DFT results

Formula	Symmetry	Method	Result
Ga3InN3Sb	No. 156	PBEsol	unit-cell volume 130.3 Å³; number of atoms in the cell 8
Ga8Si	No. 12	r2SCAN	unit-cell volume (Z = 16) 2820 Å³
La3NbO14TaY3	No. 1	SevenNet-0 (machine-learned potential)	unit-cell volume (22 atoms) 317.1 Å³
Co2FeS4	P4122	r2SCAN	unit-cell volume 448.6 Å³; number of formula units Z 4